DFT results

formula, symmetry, theory, remark, optical constant k at λ = 589 nm
Li₈Rh₄Al₃Ga, P4̄3m, r2SCAN, doubtful, 3.807